Computed values

- CaInGaF6 [P312, trigonal]: r2SCAN meta-GGA n(Ga 4p) per atom summed over filled states 0.6, band center ε_4p − E_VBM of occupied Ga states -5.29 eV, n(F 2p) per atom summed over filled states 5.6, band center ε_2p − E_VBM of occupied F states -3.96 eV
- Ti2MnNiRh2Al2 [P-4m2, tetragonal]: r2SCAN meta-GGA n(Rh 4d) per atom summed over filled states 8.3, occupied Rh 4d band center relative to the Fermi level -3.48 eV, n(Al 3p) per atom summed over filled states 2.5, occupied Al 3p band center relative to the Fermi level -3.45 eV
- YMnIrSi2 [I-4m2, tetragonal]: r2SCAN meta-GGA n(Y 4d) per atom summed over filled states 2.2, occupied Y 4d band center relative to the Fermi level -2.97 eV, n(Mn 3d) per atom summed over filled states 5.7, occupied Mn 3d band center relative to the Fermi level -3.03 eV, n(Ir 5d) per atom summed over filled states 8.1, occupied Ir 5d band center relative to the Fermi level -3.62 eV
- Rb2KPbF8 [P2/m, monoclinic]: r2SCAN meta-GGA n(Rb 4p) per atom summed over filled states 6.0, band center ε_4p − E_VBM of occupied Rb states -6.52 eV, n(K 3p) per atom summed over filled states 6.0, band center ε_3p − E_VBM of occupied K states -9.32 eV, n(Pb 6s) per atom summed over filled states 0.8, band center ε_6s − E_VBM of occupied Pb states -5.45 eV
- NaCaLaCl6 [P-31c, trigonal]: r²SCAN+rVV10 n(La 5d) per atom summed over filled states 1.5, n(La 4f) per atom summed over filled states 0.2, band center ε_4f − E_VBM of occupied La states -0.77 eV, n(Cl 3p) per atom summed over filled states 5.6, band center ε_3p − E_VBM of occupied Cl states -1.10 eV
- YZn11Si [C2/m]: r2SCAN meta-GGA n(Y 4d) per atom summed over filled states 3.1, occupied Y 4d band center relative to the Fermi level -2.50 eV, n(Zn 3d) per atom summed over filled states 10, occupied Zn 3d band center relative to the Fermi level -8.05 eV, n(Si 3p) per atom summed over filled states 3.9, occupied Si 3p band center relative to the Fermi level -4.56 eV
- Cs2KCd2Br7 [I4/mmm]: r²SCAN+rVV10 n(Cs 5p) per atom summed over filled states 6.0, band center ε_5p − E_VBM of occupied Cs states -6.78 eV, n(K 3p) per atom summed over filled states 6.0, band center ε_3p − E_VBM of occupied K states -12.39 eV, n(Cd 4d) per atom summed over filled states 10, band center ε_4d − E_VBM of occupied Cd states -7.27 eV
- La5Ru3Al2 [I213, cubic]: r2SCAN meta-GGA n(Al 3p) per atom summed over filled states 2.0, occupied Al 3p band center relative to the Fermi level -2.17 eV
- La4Pt2Cu5 [P2/m, monoclinic]: r2SCAN meta-GGA n(La 5d) per atom summed over filled states 2.3, occupied La 5d band center relative to the Fermi level -2.51 eV, n(La 4f) per atom summed over filled states 0.2, occupied La 4f band center relative to the Fermi level -2.26 eV, n(Pt 5d) per atom summed over filled states 9.0, occupied Pt 5d band center relative to the Fermi level -3.63 eV
- Zr2RhGa [P21/m, monoclinic]: r2SCAN meta-GGA n(Zr 4d) per atom summed over filled states 2.9, occupied Zr 4d band center relative to the Fermi level -2.14 eV, n(Rh 4d) per atom summed over filled states 8.2, occupied Rh 4d band center relative to the Fermi level -3.14 eV, n(Ga 4s) per atom summed over filled states 1.2, occupied Ga 4s band center relative to the Fermi level -6.66 eV
- NpO(AsO4) [C2/c]: r2SCAN meta-GGA n(Np 6d) per atom summed over filled states 1.5, band center ε_6d − E_VBM of occupied Np states -4.32 eV, n(Np 5f) per atom summed over filled states 3.6, band center ε_5f − E_VBM of occupied Np states -1.60 eV, n(As 4s) per atom summed over filled states 0.5, band center ε_4s − E_VBM of occupied As states -9.20 eV
- BaZn2GeSi [I4mm, tetragonal]: r2SCAN meta-GGA n(Ge 4p) per atom summed over filled states 3.8, occupied Ge 4p band center relative to the Fermi level -2.91 eV, n(Si 3p) per atom summed over filled states 3.8, occupied Si 3p band center relative to the Fermi level -3.04 eV
- MgTi2 [Cmcm, orthorhombic]: r2SCAN meta-GGA n(Ti 3d) per atom summed over filled states 3.0, occupied Ti 3d band center relative to the Fermi level -1.17 eV
- LaIrCuGa2 [P4/nmm, tetragonal]: r2SCAN meta-GGA n(Cu 3d) per atom summed over filled states 9.7, occupied Cu 3d band center relative to the Fermi level -3.30 eV, n(Ga 4s) per atom summed over filled states 1.2, occupied Ga 4s band center relative to the Fermi level -6.59 eV, n(Ga 4p) per atom summed over filled states 2.3, occupied Ga 4p band center relative to the Fermi level -2.89 eV
- MgPd8In2 [C2/m, monoclinic]: r2SCAN meta-GGA n(Pd 4d) per atom summed over filled states 9.4, occupied Pd 4d band center relative to the Fermi level -2.63 eV, n(In 5s) per atom summed over filled states 1.1, occupied In 5s band center relative to the Fermi level -6.40 eV, n(In 5p) per atom summed over filled states 2.0, occupied In 5p band center relative to the Fermi level -3.74 eV
- BaNi2(AsO4)2 [R-3, rhombohedral]: r²SCAN+U n(Ba 5p) per atom summed over filled states 6.0, band center ε_5p − E_VBM of occupied Ba states -10.59 eV, n(Ni 3d) per atom summed over filled states 8.2, band center ε_3d − E_VBM of occupied Ni states -2.26 eV, n(As 4s) per atom summed over filled states 0.5, band center ε_4s − E_VBM of occupied As states -8.73 eV
- Tl2ThBr6 [P21/c, monoclinic]: r²SCAN+rVV10 n(Br 4p) per atom summed over filled states 5.3, band center ε_4p − E_VBM of occupied Br states -1.38 eV
- Sc3InS [Pm-3m, cubic]: r2SCAN meta-GGA n(Sc 3d) per atom summed over filled states 2.0, occupied Sc 3d band center relative to the Fermi level -2.16 eV, n(In 5s) per atom summed over filled states 1.3, occupied In 5s band center relative to the Fermi level -5.71 eV, n(In 5p) per atom summed over filled states 2.8, occupied In 5p band center relative to the Fermi level -1.87 eV
- FeScIrO6 [P-31c]: r²SCAN+U n(Fe 3d) per atom summed over filled states 5.6, band center ε_3d − E_VBM of occupied Fe states -6.44 eV, n(Sc 3d) per atom summed over filled states 1.2, band center ε_3d − E_VBM of occupied Sc states -3.67 eV, n(Ir 5d) per atom summed over filled states 6.1, band center ε_5d − E_VBM of occupied Ir states -5.26 eV
- Mg16WAl12 [R3m]: r2SCAN meta-GGA n(W 5d) per atom summed over filled states 5.6, occupied W 5d band center relative to the Fermi level -1.62 eV, n(Al 3p) per atom summed over filled states 3.0, occupied Al 3p band center relative to the Fermi level -3.25 eV
- Na3TlBi2Se6 [C2/m, monoclinic]: r²SCAN+rVV10 n(Tl 6s) per atom summed over filled states 1.2, band center ε_6s − E_VBM of occupied Tl states -5.92 eV, n(Tl 6p) per atom summed over filled states 1.5, n(Bi 6s) per atom summed over filled states 2.0, band center ε_6s − E_VBM of occupied Bi states -9.85 eV, n(Bi 6p) per atom summed over filled states 2.2
- HgGaAlTe2Se2 [C2, monoclinic]: r²SCAN+rVV10 n(Te 5s) per atom summed over filled states 1.7, band center ε_5s − E_VBM of occupied Te states -10.76 eV, n(Te 5p) per atom summed over filled states 4.4, band center ε_5p − E_VBM of occupied Te states -2.15 eV, n(Se 4p) per atom summed over filled states 4.6, band center ε_4p − E_VBM of occupied Se states -2.60 eV
- Y3ZrSb4 [P2/c, monoclinic]: r²SCAN+rVV10 n(Y 4d) per atom summed over filled states 2.1, n(Zr 4d) per atom summed over filled states 2.9, occupied Zr 4d band center relative to the Fermi level -2.76 eV, n(Sb 5s) per atom summed over filled states 1.5, occupied Sb 5s band center relative to the Fermi level -9.72 eV, n(Sb 5p) per atom summed over filled states 3.9
- C19H17ClO [P21, monoclinic]: r²SCAN+rVV10 n(C 2p) per atom summed over filled states 2.8, band center ε_2p − E_VBM of occupied C states -4.87 eV, n(H 1s) per atom summed over filled states 0.7, band center ε_1s − E_VBM of occupied H states -5.78 eV, n(O 2p) per atom summed over filled states 4.2, band center ε_2p − E_VBM of occupied O states -4.73 eV
- La3YIn [Cmcm, orthorhombic]: r2SCAN meta-GGA n(La 5d) per atom summed over filled states 2.4, occupied La 5d band center relative to the Fermi level -1.01 eV, n(La 4f) per atom summed over filled states 0.1, occupied La 4f band center relative to the Fermi level -0.64 eV, n(Y 4d) per atom summed over filled states 1.8, occupied Y 4d band center relative to the Fermi level -1.04 eV
- UIrPt4 [F-43m]: r2SCAN meta-GGA n(U 6d) per atom summed over filled states 3.0, occupied U 6d band center relative to the Fermi level -3.39 eV, n(U 5f) per atom summed over filled states 2.8, occupied U 5f band center relative to the Fermi level -1.05 eV, n(Ir 5d) per atom summed over filled states 7.9, occupied Ir 5d band center relative to the Fermi level -1.88 eV
- MnPtGa [P-62m, hexagonal]: r2SCAN meta-GGA n(Mn 3d) per atom summed over filled states 5.5, occupied Mn 3d band center relative to the Fermi level -3.06 eV, n(Pt 5d) per atom summed over filled states 9.0, occupied Pt 5d band center relative to the Fermi level -3.95 eV, n(Ga 4s) per atom summed over filled states 1.2, occupied Ga 4s band center relative to the Fermi level -7.18 eV
- CaAgGa [Imm2, orthorhombic]: r2SCAN meta-GGA n(Ag 4d) per atom summed over filled states 9.8, occupied Ag 4d band center relative to the Fermi level -5.10 eV, n(Ga 4s) per atom summed over filled states 1.4, occupied Ga 4s band center relative to the Fermi level -6.13 eV, n(Ga 4p) per atom summed over filled states 3.0, occupied Ga 4p band center relative to the Fermi level -1.97 eV
- Y2NiSn [P21/m, monoclinic]: r2SCAN meta-GGA n(Sn 5p) per atom summed over filled states 3.3, occupied Sn 5p band center relative to the Fermi level -2.24 eV
- spinel MnFe2O4 [Fd-3m]: r²SCAN+U n(Mn 3d) per atom summed over filled states 5.2, band center ε_3d − E_VBM of occupied Mn states -2.48 eV, n(Fe 3d) per atom summed over filled states 5.7, band center ε_3d − E_VBM of occupied Fe states -6.38 eV, n(O 2p) per atom summed over filled states 5.2, band center ε_2p − E_VBM of occupied O states -3.81 eV
- Ba8AgSn2 [C2/m, monoclinic]: r2SCAN meta-GGA n(Sn 5p) per atom summed over filled states 4.4, occupied Sn 5p band center relative to the Fermi level -1.38 eV
- Y2AuIn3 [Pmm2, orthorhombic]: r2SCAN meta-GGA n(In 5p) per atom summed over filled states 2.3, occupied In 5p band center relative to the Fermi level -2.86 eV